With LAK, we obtain for CsNa2TaSe3O [Cm] (at 1 GPa) an effective mass of electrons of 1.67 m₀.
With r2SCAN+U, we obtain for CuZnP2O7 [P-1] a mean-field transition temperature TMF of 23 K, a Weiss constant θ of -23 K, a magnon band width of 12 meV, a maximum spin wave speed c_max of 8.5 km s⁻¹ and a magnon velocity (minimum) of 0.07 km s⁻¹.
With DFT (r2SCAN), we obtain for a (310)-oriented surface of Ta4Os [I4/m] a vacuum work function of 4.76 eV.
Calculations on YCo6As4 [P-6m2] with DFT (r2SCAN) yield a calculated band gap of 0.00 eV.
Calculations on 6H-perovskite Ba3ZnRu2O9 with DFT (r2SCAN) yield a vibrational free energy at 50 K of 55 meV atom⁻¹, a vibrational free energy at 100 K of 52 meV atom⁻¹, a vibrational free energy at 200 K of 40 meV atom⁻¹, a vibrational free energy at 298 K of 19 meV atom⁻¹, a vibrational free energy at 600 K of -84 meV atom⁻¹ and a vibrational free energy at 1000 K of -277 meV atom⁻¹.
Calculations on Tl2UBr5Cl [I4mm] with r2SCAN+rVV10 yield a formation enthalpy of -1.36 eV per atom.
Calculations on KH3Se2O8 [P21/c] with DFT (r2SCAN) yield a volume of 13.7 Å³/atom.
With DFT (PBEsol), we obtain for HfZr2PbO8 [I-42m] (at a pressure of 10 GPa) (remark: without LO-TO splitting) a highest optical phonon frequency at Γ of 692 cm-1.
Calculations on Zr3C2 [P-3m1] (+1.5% biaxial strain parallel to (11-20), zero out-of-plane strain) with DFT (r2SCAN) (remark: without LO-TO splitting) yield a highest optical phonon frequency at Γ of 550 cm-1.
Calculations on Ag4InGaAl2S8 [Amm2] with hybrid DFT (HSE06) yield an onset of the high-absorption region (α ≥ 10/μm) of 4.012 eV, a reflectivity at 589 nm of 17.36 %, an optical constant n at 589 nm of 2.428, an extinction coefficient k at 589 nm of 0.013, an optical constant n at 193 nm of 2.535 and an extinction coefficient k at 193 nm of 1.265.
Calculations on Mn5Co [Cmmm] with DFT (r2SCAN) yield a volume of 13.6 Å³/atom.
With HSE06 + spin-orbit coupling, we obtain for electrons in Ca3In2As4 [Pnnm] a Seebeck coefficient at 600 K and a carrier concentration of 1e+18 cm⁻³ of -336 uV/K, a Seebeck coefficient at 600 K and a carrier concentration of 1e+19 cm⁻³ of -180 uV/K and a Seebeck coefficient at 600 K and a carrier concentration of 1e+20 cm⁻³ of -133 uV/K.
With DFT (r2SCAN), we obtain for SrNiAg [Pnma] a total magnetic moment per atom of 0.00 μ_B/atom.
Calculations on tetragonal TlInTe2 [I4/mcm] with AMSET without the carriers' screening of phonons (r2SCAN's bands fitted to HSE06's, with spin-orbit coupling) yield a POP share of the total hole scattering rate at 600 K (pure crystal) of 96 %, an AMSET peak σS² along the most favorable axis divided by σS² along the least favorable axis at equal p-type doping and 600 K of 1.9, a p-type PF_max (AMSET, best axis, 600 K) of 4.3 μW/(cm K²), a p-type conductivity at p = 10¹⁹ cm⁻³ and 600 K (AMSET) of 25 S/cm and a hole drift mobility μ computed using AMSET at a carrier density of 10¹⁹ cm⁻³ and 600 K of 16 cm2/V·s.
Calculations on InAl3SbAs3 [P3m1] with DFT (r2SCAN) yield a density of 4.364 g/cm^3, a mean NN distance of 2.501 Å, a lattice parameter along the a axis of 4.166 Å, a lattice constant c of 13.73 Å and a Sb-site bond length averaged over the 4 nearest neighbours of 2.657 Å.
With r2SCAN+rVV10, we obtain for a chemically disordered alloy of NbSeS [P63/mmc] a mean nearest-neighbour Nb–Se distance of 2.61 Å and a mean nearest-neighbour Nb–S distance of 2.48 Å.